Simulation summary

formula; method; HSE06 hydrogen interstitial migration energy for three-dimensional diffusion [eV]
brannerite-type magnesium metavanadate; a search for hops corrected in HSE06 (with a learned potential, which alone relaxed some or all structures); 0.916